Task: estimate the MACE-MPA-0 (machine-learned potential) result for a neutral vacant sulfur site (site 3 of 3) in Be1 Cr1 La3 S7 (P63, No. 173) (24-atom supercell, elemental reference states) (remark: not the ground state).
Answer: defect formation energy 2.4 eV

Task: estimate the DFT-r2SCAN result for Ni1 Pd5 Ti6 (C2/m, No. 12).
Answer: resistivity times mean free path along worst axis 14.8 ×10⁻¹⁶ Ω m²

Q: What does DFT-HSE06 give for substitutional osmium on the hafnium site in amorphous Hf–O (33.3 at.% Hf and 66.7 at.% O) (mean value for the sites sampled) (remark: this method failed its lab check; a learned potential made the glass)?
A: The transition level above valence band (-1/-2) is 3.99 eV and the transition level below conduction band (-1/-2) is 1.63 eV.

Q: What does DFT-r2SCAN give for S1 Se7 Zn8 (F-43m, No. 216)?
A: The gap slope with pressure is 62.4 meV/GPa, the computed gap slope with log volume is -4.16 eV and the hydrostatic bulk modulus is 66.6 GPa.

Q: What does r2SCAN+rVV10 with HSE06 band edges give for antisite aluminum on the arsenic sublattice in Al2 As4 Sr3 (C2/c, No. 15) (8f (0.12, 0.32, 0.02), growth conditions giving the lowest defect formation energy)?
A: The formation energy with Fermi level at valence band top (charge -2) is 4.37 eV.

Task: estimate the DFT-HSE06 result for Ag1 Al2 Cu1 Se4 (I-4, No. 82).
Answer: computed smallest direct gap 2.225 eV

Task: estimate the DFT-HSE06 result for Cs1 Mg8 Na1 Sb2 Te6 (P-3m1, No. 164).
Answer: computed band gap 1.7 eV

Task: estimate the DFT-HSE06 result for GaTa4Te8 (F-43m).
Answer: computed band gap 0.0 eV

Task: estimate the DFT-r2SCAN result for Ga6 Ge1 Mg2 (Immm, No. 71).
Answer: electrons per atom (filled shells, Ge 4p) 2.9 and band centre from the Fermi level (filled shells, Ge 4p) -3.62 eV

Task: estimate the r2SCAN+rVV10 result for the (0001) surface of 1T-HfS2 (P-3m1) (ending in S over Hf).
Answer: outer atoms move out from slab middle (S) 0.00 Å

Task: estimate the r2SCAN+rVV10 result for Y4PtAsTe2 (P2/m).
Answer: mean Bader basin volume (Y) 16.1 Å³, mean Bader basin volume (Pt) 36.0 Å³, mean Bader basin volume (As) 34.0 Å³ and mean Bader basin volume (Te) 40.4 Å³

In the lab, CdIn2Se4 (α, P-42m) shows a smallest direct gap of 1.65 eV (thermoreflectance).
Q: What does r2SCAN+rVV10 give for spinel CdIn2Se4?
A: The computed least direct gap is 0.92 eV.

Task: estimate the r2SCAN+rVV10 result for K1 Mn1 Se2 (P-1, No. 2).
Answer: hole mass (at 16° from a) 0.91 m_e, hole mass (at 11° from [111]) 2.2 m_e and hole mass (at 7° from [01−1]) 17 m_e

Q: What does DFT-r2SCAN give for Gd1 O8 Rb1 W2 (C2/c, No. 15)?
A: The Neel temperature is 0.46 K, the mean field temperature is 0.87 K, the Curie Weiss temperature is -0.79 K, the magnon bandwidth is 0.071 meV, the fastest magnon speed is 0.036 km/s and the slowest magnon speed is 0.02 km/s.

Task: estimate the DFT-r2SCAN result for BaPtZn2Ge (I4mm) (remark: metallic, and in good metals electrons carry most of the heat).
Answer: electronic thermal conductivity by Wiedemann Franz at 300 K 29 W/(m K), bulk over shear modulus 2.57, longitudinal sound speed 3.66 km/s, transverse sound speed 1.85 km/s, mean sound speed 2.07 km/s, Debye temperature 223 K and minimum lattice thermal conductivity 0.53 W/(m K)

Q: What does DFT-r2SCAN give for B2 Rh5 Si1 Y2 (P4/mbm, No. 127)?
A: The volume is 14 Å³/atom.

Q: What does DFT-r2SCAN give for LuSi on Si(001), with segregated W?
A: The interface energy is 1.16 J/m².

Q: What does r2SCAN+SOC give for holes in K3(SeO4)F (I4/mcm)?
A: The Seebeck coefficient at 600 K (doping 1e+18 per cm³) is 822 μV/K, the Seebeck coefficient at 600 K (doping 1e+19 per cm³) is 623 μV/K, the Seebeck coefficient at 600 K (doping 1e+20 per cm³) is 425 μV/K and the Seebeck coefficient at 600 K (doping 1e+21 per cm³) is 226 μV/K.

Task: estimate the DFT-r2SCAN result for Cu5 Rh1 (C2/m, No. 12).
Answer: nearest neighbours (Cu–Cu) 2.52 Å and nearest neighbours (Rh–Cu) 2.56 Å

Q: What does DFT-r2SCAN give for MgTi4S8 (R-3m)?
A: The electrons per atom (filled shells, Ti 3d) is 2.7, the band centre from the Fermi level (filled shells, Ti 3d) is -3.53 eV, the electrons per atom (filled shells, S 3p) is 4.7 and the band centre from the Fermi level (filled shells, S 3p) is -3.76 eV.

Q: What does r2SCAN+rVV10 give for C13H18ClNO2 (P-1, No. 2)?
A: The quadrupole coupling size (Cl) is 68.3 MHz and the highest NQR line (Cl) is 34.2 MHz.

Task: estimate the r2SCAN with HSE06 band edges result for a vacant bismuth site in Aurivillius-phase SrBi2Ta2O9 (Cmc21, No. 36) (in the growth limit that most favours this defect) (remark: further charges may be stable).
Answer: formation energy with Fermi level in mid gap 2.89 eV

Task: estimate the r2SCAN+SOC result for Au5 F21 Y2 (P2/c, No. 13).
Answer: valence spin splitting 0.00 meV, valence spin splitting coefficient α 0.00 eV Å, conduction spin splitting 0.00 meV and conduction spin splitting coefficient α 0.00 eV Å

Q: What does DFT-r2SCAN give for Ti1 W1 (Pmmn, No. 59)?
A: The elastic constant (C44) is 69.9 GPa, the elastic constant (C55) is 85.0 GPa and the elastic constant (C66) is 62.1 GPa.

Q: What does BEEF-vdW give for C1 Hf1 Zr1 (Pmn21, No. 31)?
A: The energy of formation is -0.6 eV/atom.

Task: estimate the MACE-MPA-0 (machine-learned potential) result for Mn1 N4 P1 Zn2 (Amm2, No. 38).
Answer: energy of formation -0.3 eV/atom

Q: What does DFT-r2SCAN give for Mg1 Ni3 Zn2 (P4/mmm, No. 123)?
A: The field gradient Vzz (Mg) is -0.55 ×10²¹ V/m², the field gradient's asymmetry (Mg) is 0.00, the quadrupole coupling size (Mg) is 2.66 MHz, the highest NQR line (Mg) is 0.797 MHz, the field gradient Vzz (Zn) is -0.93 ×10²¹ V/m² and the field gradient's asymmetry (Zn) is 0.00.

Q: What does r2SCAN with HSE06 band edges give for NbGe2 in contact with Ge(100)?
A: The electron barrier is 0.63 eV and the hole barrier is 0.03 eV.

Task: estimate the DFT-HSE06 result for Mg on In's site in CdInPS (R3m).
Answer: transition level above valence band (0/-1) 0.06 eV and transition level below conduction band (0/-1) 1.52 eV

Q: What does DFT-r2SCAN give for alpha-Ca(BH4)2 (Fddd, No. 70) (remark: has imaginary modes)?
A: The static permittivity is 6.

Q: What does PBEsol+DMFT give for Ba3 Cr1 N3 (P63/m, No. 176)?
A: The largest lasting moment of a d shell in the paramagnet is 0.065 μB, the largest instantaneous moment of a d shell is 1.659 μB and the mass enhancement of the quasiparticles is 1.036.

Task: estimate the r2SCAN+rVV10 with HSE06 band edges result for substitutional nickel on the indium site in Bi1 In1 S2 Te1 (P21/m, No. 11) (remark: further charges may be stable).
Answer: transition level above valence band (+3/+1) 0.25 eV, transition level below conduction band (+3/+1) 1.36 eV, transition level above valence band (+1/-1) 0.85 eV, transition level below conduction band (+1/-1) 0.76 eV, transition level above valence band (-1/-2) 1.58 eV and transition level below conduction band (-1/-2) 0.03 eV